Calculated properties

* Cl5KLaNa (space group C2/c, #15): r2SCAN+rVV10 DOS effective mass md* of the conduction band 33 mₑ, conduction-band effective DOS at 300 K 4.8e+21 cm^-3, energy distance from the lowest conduction band to the next 0.00 eV, mh 4.2 mₑ, hole DOS mass mdh 6.1 mₑ, valence-band effective DOS at 300 K 3.7e+20 cm^-3